According to PBEsol, intermetallic Ti₂IrIn [P4/nmm, #129] has a unit-cell volume (Z = 2) of 135.0 Å³.
At the PET-OMAD-S (machine-learned potential) level, KAlS3 [Cmc21] shows a unit cell volume of 473.7 Å³ and a number of atoms in the cell of 20.
According to r2SCAN, intermetallic SrAcPd₂ [Amm2, #38] has a volume of the conventional unit cell of 221.7 Å³ and a number of atoms in the cell of 8.
At the r2SCAN level, Al₃As₄In₃N₂ [P3m1, #156] shows a cell volume of 251.6 Å³ and a number of atoms in the cell of 12.
At the PBEsol level, silver gold aluminum oxide (Ag₃AuAl₄O₈) [Imm2, #44] shows a volume of the unit cell (32 atoms) of 351.4 Å³.
At the EAM (force field) level, Ag2PtCu4Al3 [P3m1] shows a cell volume V (Z = 1) of 159.4 Å³ and a volume per atom of 15.94 Å³.
At the PET-OMat-S (machine-learned potential) level, MgCu2-type Al₂Ca shows a conventional cell volume of 515.3 Å³ and a number of atoms in the cell of 24.
According to MACE-MPA-0 (machine-learned potential), YAuH2O4 [Pm] has a cell volume V of 88.52 Å³ and a number of atoms in the cell of 8.